DFT results

Within r²SCAN+rVV10, MgZnTe2 (Cm) (at 300 K) is found to have a median free path (heat carriers) of 150 nm, a median speed (heat carriers) of 1.8 km/s and a median lifetime (heat carriers) of 83 ps.